First-principles data

formula; space group; case; theory; remark; result; observed
PtSiSb; P21/c; at 600 K; DFT-r2SCAN; -; "intragranular κ_lat along the a axis (grain size 100 nm) 5.2 W/m-K; lattice thermal conductivity along the b axis within a single 100 nm grain 6.8 W/m-K; c-axis κph within one 100 nm crystallite 5.6 W/m-K"; -
Al2Si2O5(OH)4; No. 9; -; r2SCAN+rVV10; -; crystallographic density Dx 2.64 g/cm^3; density 2.65 g/cm³ (nacrite)
Fm-3m LaBi(100) on Fm-3m Li3Sb(110), fit 2; -; -; r2SCAN+rVV10; this method failed a lab check: work of separation; work of separation per unit area 0.647 J m⁻²; -
Cd3SnSe4; No. 121; (100) slab, film thickness 6.2 Å; N12; -; surface ionisation energy 5.4 eV; -
Nb2Pd9Te; No. 123; -; DFT-r2SCAN; -; ρ × λ (worst axis) 57.8 ×10⁻¹⁶ Ω m²; -
ordered Hg0.25Zn0.75Te; No. 215; (110) slab; r2SCAN+rVV10; -; surface energy γ 0.4 J m⁻²; -
PuMnRuSi2; I-4m2; -; DFT-r2SCAN; -; "average Bader volume of Pu 19.8 Å^3; average Bader volume of Mn 12.1 Å^3; average Bader volume of Ru 19.0 Å^3; average Bader volume of Si 16.0 Å^3"; -
Ba2YAg5S6; No. 12; -; DFT-HSE06; -; "calculated smallest direct gap 2.45 eV; calculated Eg (with SOC) 2.23 eV"; -
Ag2CdO4; No. 88; Cd self-interstitial, μi fixed by the host's decomposition phases; r2SCAN with HSE06 band edges; further charges may be stable; formation energy (charge 0, Fermi level at VBM) 3.73 eV; -
LaZrSe3; No. 63; -; r2SCAN+rVV10; -; "La 5d orbital occupancy per atom 1.8; La 4f orbital occupancy per atom 0.2; DOS-weighted average of E − EF over occupied La 4f states -2.70 eV; Zr 4d orbital occupancy per atom 2.8; Se 4p orbital occupancy per atom 4.6; DOS-weighted average of E − EF over occupied Se 4p states -4.15 eV"; -
scandium carbodiimide (Sc2(CN2)3); No. 167; -; DFT-r2SCAN; -; "hole self-trapping energy 0.42 eV; ε_STH − ε_VBM 1.06 eV"; -
C7H14O2Cl2; No. 1; -; DFT-HSE06; -; calculated band gap 6.6 eV; -